Calculated properties

Calculations on RbBeInBr4 (P2_1/m, monoclinic) with r²SCAN+rVV10 yield a mean electron mass of 1.50 m_e.

Calculations on Mg2CdZnS4 (Cm, monoclinic) (P = 1.5 GPa) with GGA-PBEsol yield a mean electron mass of 0.19 m_e.

With r²SCAN+D3(BJ), we obtain for C4Br6 (C2/m, monoclinic) (remark: doubtful) a mean electron mass of 1.79 m_e.

With r²SCAN+rVV10, we obtain for MgN2Cl2 (C2/m, monoclinic) a mean electron mass of 2.50 m_e.

Calculations on InSbSSe2 (P3m1, trigonal) (under uniaxial strain of +1% in the [11-20] direction, other dimensions fixed) with r²SCAN+D3(BJ) yield a mean electron mass of 0.18 m_e.

Calculations on CsKZnPb (Ama2) with GGA-PBEsol yield a mean electron mass of 0.15 m_e.

Calculations on K2SrUSe4 (P2/m) with r²SCAN+rVV10 yield a mean electron mass of 3.00 m_e.

With r²SCAN+rVV10, we obtain for C3H11N6O3PS2 (P-1, triclinic) a mean electron mass of 19.00 m_e.

With AM05, we obtain for NbSeSH (R3m, rhombohedral) (uniaxially strained by -3% along [11-20]) (remark: doubtful) a mean electron mass of 0.65 m_e.

Calculations on In2Al3Sb5 (I-4m2, tetragonal) with EV93 yield a mean electron mass of 0.07 m_e.

Calculations on Li2MnP2O7 (P2_1/c, monoclinic) with r²SCAN+U yield a mean electron mass of 0.54 m_e.

With SOGGA, we obtain for Ba2WO5 (C2/c) a mean electron mass of 0.76 m_e.